Computed values

At the r2SCAN+rVV10 level, tellurium (Te) in R-3m shows an ionisation energy of the monolayer of 5.24 eV, a monolayer electron affinity of 4.39 eV, a monolayer thickness between outermost atomic centers of 3.62 angstrom, a single-layer strain on separation from the parent crystal of 0.0 %, a bulk layer spacing d of 6.74 angstrom and a shortest interatomic distance between layers of 3.92 angstrom.